DFT results

optB88-vdW run on InAlPSb in Pmc2_1 finished: unit cell volume = 221.7 Å³, number of formula units Z = 2, volume per atom = 27.71 Å³
PET-OMat-S (machine-learned potential) run on MgLaPd2Zn in I-4m2 finished: unit cell volume = 206.9 Å³, number of formula units Z = 2
r²SCAN run on L21 ScAu2In finished: cell volume (Z = 4) = 305.9 Å³
optB86b-vdW run on Pt2Si in I4/mmm finished: unit cell volume (6 atoms) = 93.60 Å³
r2SCAN+rVV10 run on Al(NO3)(SeO3)·6H2O in R3 finished: unit cell volume (hexagonal axes) = 733.9 Å³, number of atoms in the cell = 81
MACE-MPA-0 (machine-learned potential) run on ScTiFe3Re in R3m (remark: not the ground state) finished: unit-cell volume (hexagonal axes, Z = 3) = 259.2 Å³
r²SCAN run on gamma′-Fe4N in Pm-3m finished: unit cell volume = 54.50 Å³, number of formula units Z = 1
PET-MAD-S 1.6 (machine-learned potential) run on BeCu2ZrS4 in Ama2 finished: unit cell volume (32 atoms) = 570.9 Å³
PBEsol run on FeCu2 in Fm-3m finished: cell volume (12 atoms) = 164.7 Å³
PBEsol run on Ba3O in Cmme finished: volume of the conventional unit cell (16 atoms) = 820.1 Å³, volume per atom = 51.26 Å³
PET-MAD-S 1.6 (machine-learned potential) run on Cd3HgTe4 in R3m finished: unit cell volume (hexagonal axes, 24 atoms) = 846.6 Å³, volume per atom = 35.28 Å³
PBEsol run on InAl2As2Sb in Pm finished: volume of the unit cell (12 atoms) = 316.0 Å³
r2SCAN+rVV10 run on ordered Ba1.5Sr0.5Cu in C2/m finished: volume of the conventional unit cell = 1026 Å³, number of atoms in the cell = 24
r2SCAN+SOC run on Cu3IrAl8 in Pm-3m finished: unit cell volume (12 atoms) = 192.7 Å³
PBE run on Sn3Si5Ge8 in Pmm2 finished: conventional cell volume = 396.3 Å³, number of formula units Z = 1
r²SCAN run on Pd6GeBi in R-3m finished: unit-cell volume (hexagonal axes) = 388.5 Å³, number of formula units Z = 3, volume per atom = 16.19 Å³
r²SCAN run on Ca11InP9 in Iba2 finished: unit cell volume = 1953 Å³, number of formula units Z = 4, volume per atom = 23.25 Å³
r2SCAN+D4 run on Ga3AlP2As2 in Cm finished: unit-cell volume = 340.5 Å³, number of formula units Z = 2
r²SCAN run on Fe3CoRh2Si2 in P-4m2 finished: conventional cell volume = 96.88 Å³, number of formula units Z = 1
MACE-MPA-0 (machine-learned potential) run on GeMg4O5 in I4/mmm finished: volume of the unit cell (20 atoms) = 215.2 Å³
r2SCAN+rVV10 run on Ba2Sn3S8 in C2/m finished: unit-cell volume = 711.9 Å³, number of atoms in the cell = 26
r2SCANh run on K2CuSb in Cmcm finished: volume of the unit cell (16 atoms) = 520.2 Å³
r²SCAN run on Ni4ZnAl in C2/m finished: unit cell volume = 134.9 Å³, number of formula units Z = 2
PET-OMat-S (machine-learned potential) run on MnCo3 in P-6m2 finished: volume of the unit cell (Z = 1) = 42.63 Å³, volume per atom = 10.66 Å³